Computed values

Calculations on Cd6TeSe5 (space group #157) with TM yield a unit-cell volume (12 atoms) of 353.0 Å³ and a volume per atom of 29.42 Å³.